First-principles data

compound  symmetry  case  functional  remark  result
Sn2Al2Co2Mn2Sr  P4mm  -  r2SCAN  -  total magnetic moment per atom 0.2 μB/atom
ScCu8Sn3 intermetallic  P3m1  neutral copper on the tin site (next to 12 Cu, 1 Sc and 3 Sn), 36-atom simulation cell, with respect to the elemental phases  r2SCAN  -  formation enthalpy -0.5 eV
Ti8ON4  P-4m2  -  r2SCAN  -  unscreened Drude plasma frequency ħω_p 2.90 eV; smallest eigenvalue of the unscreened plasma frequency tensor 2.85 eV; lowest plasmon energy 14.42 eV; plasmonic quality factor −ε_1/ε_2 at 633 nm 0.27; solar absorptance at zero transmittance 40 %; daylight transmittance of a 10 nm film 27 %
Mg6Pd2Zn intermetallic  P-3m1  (11-20) facet, 4.6 Å slab  PBEsol  doubtful  average DOS within approximately ±0.2 eV of the Fermi level 0.530 states/eV per atom
Sr3In2Ga2 intermetallic  C2/m  -  r2SCAN  -  ρλ along the worst axis 123 ×10⁻¹⁶ Ω m²
Mn2FeSn intermetallic  F-43m  (110) facet, 6.3 Å slab  HISS  -  calculated electronic band gap 0.0 eV
zinc gallium selenide  P-42m  magnesium-on-gallium substitution  r2SCAN with HSE06 band edges  further charges may be stable  (0/-1) thermodynamic transition level above the valence band edge 0.49 eV; (0/-1) thermodynamic transition level below the conduction band edge 1.68 eV
CaMg6Zn6 intermetallic  Immm  -  r2SCAN  -  electron count per formula unit in the interstitial region 0.49